DFT results

compound; space group; method; remark; magnetic moment [μB/formula unit]
SrMn2Sb2; #164; MS-B86bl; "not the ground state; doubtful: it relaxed to a cell whose proportions differ from the given one's by over 8%"; 9.80
Ho2CrO5; #15; r2SCAN+U; 4f moments left out; 2.0
Na2Zn2Al7P9; #44; r2SCAN+rVV10; -; 0.00
Eu2GaAl; #160; rVV10+SOC; another spin order may be lower; 14.66
TiRu4Al3; #229; r²SCAN; -; 0.00
CoAg2SnTe4; #121; PBEsol; not the ground state; 1.77
K2PtBi2; #63; r2SCANh; -; 0.00
UCu2Sn2; P4/nmm; HSE06; other calculations of this phase find no net moment; 2.96
CuMg2InSe4; #8; r2SCAN+rVV10; -; 0.00
NdCrO4; I41/amd; HSE06; 4f moments left out; 0.00
ScHf9N12; P2/m; r²SCAN; -; 0.00
Li16Ta15PO48; #8; r2SCANh; -; 0.00